{"compound": "VCoNi", "space_group": "Cmcm", "method": "r²SCAN", "unscreened plasma energy of free electrons [eV]": 2.44, "least unscreened plasma energy over polarisations [eV]": 1.16, "lowest plasmon [eV]": 14.97, "sunlight absorbed by an opaque piece [%]": 37, "daylight through a 10 nm film [%]": 9, "width of hyperbolic range [eV]": 0.00}
{"compound": "Ta2RhPt", "space_group": "I4/mmm, #139", "method": "r²SCAN", "unscreened plasma energy of free electrons [eV]": 6.94, "least unscreened plasma energy over polarisations [eV]": 6.84, "lowest plasmon [eV]": 14.07, "sunlight absorbed by an opaque piece [%]": 37, "daylight through a 10 nm film [%]": 14, "width of hyperbolic range [eV]": 0.00}
{"compound": "Y5GaS4", "space_group": "I4/m, #87", "method": "r²SCAN", "unscreened plasma energy of free electrons [eV]": 3.85, "least unscreened plasma energy over polarisations [eV]": 3.60, "lowest plasmon [eV]": 17.11, "plasmonic quality −ε1/ε2 at 633 nm": 0.06, "sunlight absorbed by an opaque piece [%]": 54, "daylight through a 10 nm film [%]": 48}
{"compound": "NiAsSe", "space_group": "Pca21, #29", "method": "r²SCAN", "unscreened plasma energy of free electrons [eV]": 3.83, "least unscreened plasma energy over polarisations [eV]": 3.66, "lowest plasmon [eV]": 20.90, "sunlight absorbed by an opaque piece [%]": 47, "daylight through a 10 nm film [%]": 22, "width of hyperbolic range [eV]": 0.00}
{"compound": "Li2IrGa", "space_group": "F-43m", "method": "r²SCAN", "unscreened plasma energy of free electrons [eV]": 6.68, "lowest plasmon [eV]": 6.16, "plasmonic quality −ε1/ε2 at 633 nm": 0.61, "sunlight absorbed by an opaque piece [%]": 30, "daylight through a 10 nm film [%]": 27, "mean interband ε2 from 800 to 2500 nm": 29}
{"compound": "K2AgCu2Cl6", "space_group": "C2/m", "method": "r2SCAN+U+rVV10", "unscreened plasma energy of free electrons [eV]": 1.43, "least unscreened plasma energy over polarisations [eV]": 0.18, "lowest plasmon [eV]": 1.25, "interband onset [eV]": 0.33, "width of clear window above plasmon [eV]": 0.00, "sunlight absorbed by an opaque piece [%]": 86}
{"compound": "LuTe3 (lutetium tritelluride)", "space_group": "Cmcm, #63", "method": "r2SCAN+rVV10", "unscreened plasma energy of free electrons [eV]": 6.09, "least unscreened plasma energy over polarisations [eV]": 0.64, "lowest plasmon [eV]": 16.97, "plasmonic quality −ε1/ε2 at 633 nm": 1.4, "sunlight absorbed by an opaque piece [%]": 42}
{"compound": "MnCr2IrO8", "space_group": "Cmmm", "method": "r2SCAN+U", "unscreened plasma energy of free electrons [eV]": 1.49, "least unscreened plasma energy over polarisations [eV]": 0.92, "lowest plasmon [eV]": 11.40, "sunlight absorbed by an opaque piece [%]": 69, "daylight through a 10 nm film [%]": 55, "width of hyperbolic range [eV]": 0.00}
{"compound": "Ho3Pd4Ge4", "space_group": "Immm, #71", "method": "r²SCAN", "unscreened plasma energy of free electrons [eV]": 3.07, "least unscreened plasma energy over polarisations [eV]": 2.68, "lowest plasmon [eV]": 15.55, "sunlight absorbed by an opaque piece [%]": 51, "daylight through a 10 nm film [%]": 28, "width of hyperbolic range [eV]": 0.00}
{"compound": "MgSn", "space_group": "R-3m, #166", "method": "r²SCAN", "unscreened plasma energy of free electrons [eV]": 7.76, "least unscreened plasma energy over polarisations [eV]": 2.78, "lowest plasmon [eV]": 12.88, "interband onset [eV]": 0.38, "sunlight absorbed by an opaque piece [%]": 30, "daylight through a 10 nm film [%]": 13}
{"compound": "Nb12Sn3Te", "space_group": "Pmmm", "method": "r²SCAN", "unscreened plasma energy of free electrons [eV]": 2.71, "least unscreened plasma energy over polarisations [eV]": 2.62, "lowest plasmon [eV]": 19.75, "sunlight absorbed by an opaque piece [%]": 40, "daylight through a 10 nm film [%]": 16, "width of hyperbolic range [eV]": 0.00}
{"compound": "BaAg4Sb2", "space_group": "P42/mnm, #136", "method": "r²SCAN", "unscreened plasma energy of free electrons [eV]": 2.80, "least unscreened plasma energy over polarisations [eV]": 2.36, "lowest plasmon [eV]": 11.23, "sunlight absorbed by an opaque piece [%]": 52, "daylight through a 10 nm film [%]": 24, "width of hyperbolic range [eV]": 0.00}
{"compound": "PrRuGe", "space_group": "P4/nmm, #129", "method": "r²SCAN", "unscreened plasma energy of free electrons [eV]": 3.26, "least unscreened plasma energy over polarisations [eV]": 3.12, "lowest plasmon [eV]": 14.66, "sunlight absorbed by an opaque piece [%]": 50, "daylight through a 10 nm film [%]": 24, "width of hyperbolic range [eV]": 0.00}
{"compound": "Mg5Au2", "space_group": "C2/c, #15", "method": "r²SCAN", "unscreened plasma energy of free electrons [eV]": 4.80, "least unscreened plasma energy over polarisations [eV]": 4.28, "lowest plasmon [eV]": 9.69, "plasmonic quality −ε1/ε2 at 633 nm": 1.5, "sunlight absorbed by an opaque piece [%]": 20, "daylight through a 10 nm film [%]": 25}
{"compound": "PdAuGa", "space_group": "P-62m, #189", "method": "r²SCAN", "unscreened plasma energy of free electrons [eV]": 5.74, "least unscreened plasma energy over polarisations [eV]": 5.47, "plasmonic quality −ε1/ε2 at 633 nm": 0.14, "sunlight absorbed by an opaque piece [%]": 38, "daylight through a 10 nm film [%]": 18, "width of hyperbolic range [eV]": 0.00}
{"compound": "Li4La3Ge4", "space_group": "Immm, #71", "method": "r²SCAN", "unscreened plasma energy of free electrons [eV]": 2.44, "least unscreened plasma energy over polarisations [eV]": 1.78, "lowest plasmon [eV]": 13.54, "sunlight absorbed by an opaque piece [%]": 56, "daylight through a 10 nm film [%]": 29, "width of hyperbolic range [eV]": 0.00}
{"compound": "Li2NiP2", "space_group": "P4/mbm, #127", "method": "r²SCAN", "unscreened plasma energy of free electrons [eV]": 3.83, "least unscreened plasma energy over polarisations [eV]": 3.11, "lowest plasmon [eV]": 18.14, "sunlight absorbed by an opaque piece [%]": 64, "daylight through a 10 nm film [%]": 54, "width of hyperbolic range [eV]": 0.00}
{"compound": "HfAgZn", "space_group": "P-6m2", "method": "r²SCAN", "unscreened plasma energy of free electrons [eV]": 5.14, "least unscreened plasma energy over polarisations [eV]": 3.61, "lowest plasmon [eV]": 13.65, "plasmonic quality −ε1/ε2 at 633 nm": 0.51, "sunlight absorbed by an opaque piece [%]": 38, "daylight through a 10 nm film [%]": 22}
{"compound": "Pd4Au4Sn", "space_group": "I4/mmm, #139", "method": "r²SCAN", "unscreened plasma energy of free electrons [eV]": 5.61, "least unscreened plasma energy over polarisations [eV]": 4.70, "plasmonic quality −ε1/ε2 at 633 nm": 0.39, "sunlight absorbed by an opaque piece [%]": 35, "daylight through a 10 nm film [%]": 28, "width of hyperbolic range [eV]": 0.00}
{"compound": "La2Cu2Zn", "space_group": "C2/c, #15", "method": "r²SCAN", "unscreened plasma energy of free electrons [eV]": 2.93, "least unscreened plasma energy over polarisations [eV]": 2.58, "lowest plasmon [eV]": 11.69, "plasmonic quality −ε1/ε2 at 633 nm": 0.71, "sunlight absorbed by an opaque piece [%]": 33, "daylight through a 10 nm film [%]": 29}
{"compound": "TiRhPtAl", "space_group": "I-4m2, #119", "method": "r²SCAN", "unscreened plasma energy of free electrons [eV]": 2.92, "least unscreened plasma energy over polarisations [eV]": 2.16, "lowest plasmon [eV]": 14.95, "sunlight absorbed by an opaque piece [%]": 47, "daylight through a 10 nm film [%]": 17, "width of hyperbolic range [eV]": 0.00}
{"compound": "Zr4Zn2N", "space_group": "Fd-3m, #227", "method": "r²SCAN", "unscreened plasma energy of free electrons [eV]": 1.69, "lowest plasmon [eV]": 15.54, "sunlight absorbed by an opaque piece [%]": 45, "daylight through a 10 nm film [%]": 23, "mean interband ε2 from 800 to 2500 nm": 34}
{"compound": "Pt2ZnGa4", "space_group": "R-3m", "method": "r²SCAN", "unscreened plasma energy of free electrons [eV]": 6.41, "least unscreened plasma energy over polarisations [eV]": 4.37, "lowest plasmon [eV]": 15.00, "plasmonic quality −ε1/ε2 at 633 nm": 1.1, "sunlight absorbed by an opaque piece [%]": 30, "daylight through a 10 nm film [%]": 39}
{"compound": "Rh4Zn2SnSi", "space_group": "P4/mmm, #123", "method": "r²SCAN", "unscreened plasma energy of free electrons [eV]": 5.29, "least unscreened plasma energy over polarisations [eV]": 4.91, "lowest plasmon [eV]": 18.90, "sunlight absorbed by an opaque piece [%]": 44, "daylight through a 10 nm film [%]": 30, "width of hyperbolic range [eV]": 0.00}
{"compound": "Sc4AsSe3", "space_group": "I4/mmm, #139", "method": "r²SCAN", "unscreened plasma energy of free electrons [eV]": 4.62, "least unscreened plasma energy over polarisations [eV]": 2.79, "lowest plasmon [eV]": 18.30, "sunlight absorbed by an opaque piece [%]": 49, "daylight through a 10 nm film [%]": 76, "width of hyperbolic range [eV]": 0.00}
{"compound": "PtAgB", "space_group": "R-3m, #166", "method": "r²SCAN", "unscreened plasma energy of free electrons [eV]": 3.60, "least unscreened plasma energy over polarisations [eV]": 2.87, "interband onset [eV]": 0.42, "sunlight absorbed by an opaque piece [%]": 42, "daylight through a 10 nm film [%]": 20, "width of hyperbolic range [eV]": 0.04}
{"compound": "Zr4CoSi", "space_group": "P4/mcc", "method": "r²SCAN", "unscreened plasma energy of free electrons [eV]": 2.56, "least unscreened plasma energy over polarisations [eV]": 2.29, "lowest plasmon [eV]": 16.92, "plasmonic quality −ε1/ε2 at 633 nm": 0.10, "sunlight absorbed by an opaque piece [%]": 41, "daylight through a 10 nm film [%]": 23}
{"compound": "CaPt4Ga6", "space_group": "P-6m2", "method": "r²SCAN", "unscreened plasma energy of free electrons [eV]": 5.07, "least unscreened plasma energy over polarisations [eV]": 4.09, "lowest plasmon [eV]": 15.01, "plasmonic quality −ε1/ε2 at 633 nm": 0.81, "sunlight absorbed by an opaque piece [%]": 30, "daylight through a 10 nm film [%]": 31}
{"compound": "Pr2Ni5B4", "space_group": "C2/m, #12", "method": "r²SCAN", "unscreened plasma energy of free electrons [eV]": 3.01, "least unscreened plasma energy over polarisations [eV]": 2.19, "lowest plasmon [eV]": 15.83, "plasmonic quality −ε1/ε2 at 633 nm": 0.07, "sunlight absorbed by an opaque piece [%]": 45, "daylight through a 10 nm film [%]": 29}
{"compound": "InSn2Te4", "space_group": "I-42d, #122", "method": "r2SCAN+rVV10", "unscreened plasma energy of free electrons [eV]": 2.54, "least unscreened plasma energy over polarisations [eV]": 2.28, "lowest plasmon [eV]": 14.58, "sunlight absorbed by an opaque piece [%]": 57, "daylight through a 10 nm film [%]": 35, "width of hyperbolic range [eV]": 0.00}
{"compound": "Y5ZnTe4", "space_group": "I4/m", "method": "r2SCAN+rVV10", "unscreened plasma energy of free electrons [eV]": 2.42, "least unscreened plasma energy over polarisations [eV]": 2.33, "lowest plasmon [eV]": 15.66, "sunlight absorbed by an opaque piece [%]": 58, "daylight through a 10 nm film [%]": 50, "width of hyperbolic range [eV]": 0.00}
{"compound": "CuAu12Zn3", "space_group": "P4/mmm", "method": "r²SCAN", "unscreened plasma energy of free electrons [eV]": 7.44, "least unscreened plasma energy over polarisations [eV]": 7.31, "plasmonic quality −ε1/ε2 at 633 nm": 3.1, "sunlight absorbed by an opaque piece [%]": 22, "daylight through a 10 nm film [%]": 53, "width of hyperbolic range [eV]": 0.00}